Calculated properties

formula  symmetry  case  functional  remark  result
monoclinic strontium bismuth gallium oxide (Sr2BiGaO6)  No. 14  -  r²SCAN  -  hole mass (at 14° from [10−1]) 1.9 m_e; hole mass (at 21° from [101]) 2.0 m_e; hole mass (along b) 2.3 m_e
tetragonal Ca2Mg2GeSi  No. 99  free carriers (electrons)  r2SCAN+SOC  The undoped crystal's own electrons and holes change the coefficient by 10 μV/K or more up to 10¹⁸ per cm³ at 300 K, up to 10¹⁹ at 600 K and up to 10²⁰ at 900 K, and the second set's often at heavier doping and lower temperature too. Those values, of which some even have their sign reversed, hang on the gap, and on giving electrons and holes the same relaxation time. r2SCAN usually makes a gap too narrow. HSE06 gives these bands a gap of 0.45 eV  highest power factor over relaxation time (300 K) 13 ×10¹⁰ W/(m K² s); highest power factor over relaxation time (600 K) 38 ×10¹⁰ W/(m K² s); highest power factor over relaxation time (900 K) 72 ×10¹⁰ W/(m K² s)
tetragonal germanium disulfide  No. 137  at 300 K  r2SCAN+rVV10  -  lattice thermal conductivity within one 100 nm grain (a) 24 W/(m K); lattice thermal conductivity within one 100 nm grain (b) 24 W/(m K); lattice thermal conductivity within one 100 nm grain (c) 0.71 W/(m K)
tetragonal thorium gold germanide (ThAu2Ge2)  No. 139  -  r²SCAN  -  quadrupole coupling size (Ge) 27.2 MHz; highest NQR line (Ge) 4.53 MHz
hexagonal Sc-Au-Sn compound Sc3Au2Sn3  No. 189  -  r²SCAN  -  unscreened plasma energy of free electrons 4.01 eV; least unscreened plasma energy over polarisations 3.46 eV; lowest plasmon 13.00 eV; plasmonic quality −ε1/ε2 at 633 nm 0.16; sunlight absorbed by an opaque piece 40 %; daylight through a 10 nm film 24 %
rhombohedral mercury tin iodide (HgSnI2)  No. 160  -  r2SCAN+rVV10  -  computed band gap 1.7 eV
trigonal cesium thallium tungsten oxide (CsTlW2O8)  No. 164  -  r²SCAN  -  mean electron mass 7.60 m_e
tetragonal Y2Ti2GeSi  No. 99  -  r²SCAN  -  nearest neighbours (Ti–Si) 2.70 Å; nearest neighbours (Ti–Ge) 2.75 Å; nearest neighbours (Y–Ge) 2.97 Å; nearest neighbours (Y–Si) 2.98 Å